{"formula": "BiMnPt5", "sg": "P4/mmm", "xc": "r2SCAN", "interband imaginary permittivity ε″ at 3 eV": 14, "interband imaginary permittivity ε″ at 5 eV": 5.9}
{"formula": "As2BiSc6Te3", "sg": "C2/m", "xc": "r2SCAN", "interband imaginary permittivity ε″ at 0.5 eV": 42, "interband imaginary permittivity ε″ at 0.75 eV": 15, "interband imaginary permittivity ε″ at 1 eV": 8.8, "interband imaginary permittivity ε″ at 1.25 eV": 9.4, "interband imaginary permittivity ε″ at 1.5 eV": 9.8, "interband imaginary permittivity ε″ at 2 eV": 8.4}
{"formula": "La2MgSr", "sg": "Immm", "xc": "r2SCAN", "interband imaginary permittivity ε″ at 0.5 eV": 73, "interband imaginary permittivity ε″ at 0.75 eV": 45, "interband imaginary permittivity ε″ at 1 eV": 35, "interband imaginary permittivity ε″ at 1.25 eV": 28, "interband imaginary permittivity ε″ at 1.5 eV": 26, "interband imaginary permittivity ε″ at 2 eV": 16}
{"formula": "CaYZn4", "sg": "Immm", "xc": "r2SCAN", "interband imaginary permittivity ε″ at 3 eV": 4.2, "interband imaginary permittivity ε″ at 5 eV": 7.5}
{"formula": "AlNi9Si2", "sg": "P4/mmm", "xc": "r2SCAN", "interband imaginary permittivity ε″ at 0.5 eV": 25, "interband imaginary permittivity ε″ at 0.75 eV": 56, "interband imaginary permittivity ε″ at 1 eV": 75, "interband imaginary permittivity ε″ at 1.25 eV": 69, "interband imaginary permittivity ε″ at 1.5 eV": 51, "interband imaginary permittivity ε″ at 2 eV": 27}
{"formula": "AuNiPdTi", "sg": "I-4m2", "xc": "r2SCAN", "interband imaginary permittivity ε″ at 3 eV": 24, "interband imaginary permittivity ε″ at 5 eV": 7.5}
{"formula": "Bi2Mg", "sg": "I4/mmm", "xc": "r2SCAN+rVV10", "interband imaginary permittivity ε″ at 0.5 eV": 26, "interband imaginary permittivity ε″ at 0.75 eV": 31, "interband imaginary permittivity ε″ at 1 eV": 21, "interband imaginary permittivity ε″ at 1.25 eV": 14, "interband imaginary permittivity ε″ at 1.5 eV": 14, "interband imaginary permittivity ε″ at 2 eV": 12}
{"formula": "InSb2Te4", "sg": "Cmcm", "xc": "r2SCAN+rVV10", "interband imaginary permittivity ε″ at 3 eV": 15, "interband imaginary permittivity ε″ at 5 eV": 3.7}
{"formula": "As2CaSn2", "sg": "R-3m", "xc": "r2SCAN+rVV10", "interband imaginary permittivity ε″ at 0.5 eV": 3.2, "interband imaginary permittivity ε″ at 0.75 eV": 5.6, "interband imaginary permittivity ε″ at 1 eV": 8.9, "interband imaginary permittivity ε″ at 1.25 eV": 12, "interband imaginary permittivity ε″ at 1.5 eV": 13, "interband imaginary permittivity ε″ at 2 eV": 15}
{"formula": "Y8PtIn2", "sg": "C2/m", "xc": "r2SCAN", "interband imaginary permittivity ε″ at 3 eV": 9.4, "interband imaginary permittivity ε″ at 5 eV": 5.5}
{"formula": "Ga4NiPtY2", "sg": "Amm2", "xc": "r2SCAN", "interband imaginary permittivity ε″ at 0.5 eV": 38, "interband imaginary permittivity ε″ at 0.75 eV": 25, "interband imaginary permittivity ε″ at 1 eV": 20, "interband imaginary permittivity ε″ at 1.25 eV": 20, "interband imaginary permittivity ε″ at 1.5 eV": 26, "interband imaginary permittivity ε″ at 2 eV": 21}
{"formula": "AlMn3", "sg": "Pmmm", "xc": "r2SCAN", "interband imaginary permittivity ε″ at 0.5 eV": 56, "interband imaginary permittivity ε″ at 0.75 eV": 32, "interband imaginary permittivity ε″ at 1 eV": 40, "interband imaginary permittivity ε″ at 1.25 eV": 37, "interband imaginary permittivity ε″ at 1.5 eV": 35, "interband imaginary permittivity ε″ at 2 eV": 22}
{"formula": "Fe2Ge2Ho", "sg": "I4/mmm", "xc": "r2SCAN", "interband imaginary permittivity ε″ at 3 eV": 10, "interband imaginary permittivity ε″ at 5 eV": 9.6}
{"formula": "GaRh3", "sg": "Imm2", "xc": "r2SCAN", "interband imaginary permittivity ε″ at 3 eV": 17, "interband imaginary permittivity ε″ at 5 eV": 7.0}
{"formula": "Au2Mg5PdSn2", "sg": "P4/mbm", "xc": "r2SCAN", "interband imaginary permittivity ε″ at 0.5 eV": 157, "interband imaginary permittivity ε″ at 0.75 eV": 83, "interband imaginary permittivity ε″ at 1 eV": 83, "interband imaginary permittivity ε″ at 1.25 eV": 46, "interband imaginary permittivity ε″ at 1.5 eV": 28, "interband imaginary permittivity ε″ at 2 eV": 14}
{"formula": "BaPt4Sr", "sg": "F-43m", "xc": "r2SCAN", "interband imaginary permittivity ε″ at 0.5 eV": 37, "interband imaginary permittivity ε″ at 0.75 eV": 25, "interband imaginary permittivity ε″ at 1 eV": 20, "interband imaginary permittivity ε″ at 1.25 eV": 20, "interband imaginary permittivity ε″ at 1.5 eV": 26, "interband imaginary permittivity ε″ at 2 eV": 28}